{"formula": "Ca3NSb", "sg": "No. 194", "xc": "r2SCAN meta-GGA", "unit-cell volume (10 atoms) [Å³]": 241.1}
{"formula": "tetragonal S2Si", "xc": "GGA-PBE", "cell volume [Å³]": 278.6, "number of formula units Z": 4}
{"formula": "CMoNNb", "sg": "No. 156", "xc": "PET-MAD-S 1.6 (machine-learned potential)", "unit cell volume (Z = 1) [Å³]": 41.96, "volume per atom [Å³]": 10.49}
{"formula": "O7STe2", "sg": "No. 31", "xc": "r2SCAN+D4", "unit cell volume [Å³]": 287.8, "number of formula units Z": 2}
{"formula": "ordered PbS0.5Se0.5", "sg": "No. 123", "xc": "optB88-vdW", "unit cell volume (4 atoms) [Å³]": 116.5}
{"formula": "Ir3O8", "sg": "No. 10", "xc": "vdW-DF3-opt2", "unit cell volume (Z = 1) [Å³]": 121.7, "volume per atom [Å³]": 11.06}
{"formula": "PbFe2Cl6", "sg": "P-31m", "xc": "MACE-MPA-0 (machine-learned potential)", "conventional cell volume (9 atoms) [Å³]": 227.1, "volume per atom [Å³]": 25.24}
{"formula": "O12P4Sn", "sg": "No. 15", "xc": "r2SCAN meta-GGA", "unit-cell volume (68 atoms) [Å³]": 807.2}
{"formula": "Ga2In2N3Sb", "sg": "No. 1", "xc": "GGA-PBE", "unit-cell volume [Å³]": 148.3, "number of atoms in the cell": 8, "volume per atom [Å³]": 18.54}
{"formula": "Ti2RhPtAl2", "sg": "P-6m2", "xc": "PET-OMat-S (machine-learned potential)", "unit cell volume (Z = 1) [Å³]": 91.38}
{"formula": "Ba2Cu2O2S2Zn", "sg": "No. 139", "xc": "HSE06 hybrid DFT", "unit cell volume [Å³]": 313.0, "number of formula units Z": 2}
{"formula": "gamma′-Fe4N", "sg": "No. 221", "xc": "MACE-MPA-0 (a learned potential that was trained on PBE), at its own relaxed structure and not DFT's", "unit cell volume [Å³]": 53.90, "number of atoms in the cell": 5, "volume per atom [Å³]": 10.78}
{"formula": "LuRbS2", "sg": "No. 194", "xc": "GGA-PBEsol", "conventional cell volume [Å³]": 202.2, "number of atoms in the cell": 8, "volume per atom [Å³]": 25.27}
{"formula": "Fr2MgSe2", "sg": "Ibam", "xc": "HSE06 hybrid DFT", "volume of the conventional unit cell (Z = 4) [Å³]": 784.5}
{"formula": "S3Th2", "sg": "No. 62", "xc": "GGA-PBEsol", "conventional cell volume (20 atoms) [Å³]": 448.0}
{"formula": "Hg2BiCl", "sg": "R3m", "xc": "MACE-MPA-0 (machine-learned potential)", "volume of the unit cell (hexagonal axes, 12 atoms) [Å³]": 442.0, "volume per atom [Å³]": 36.84}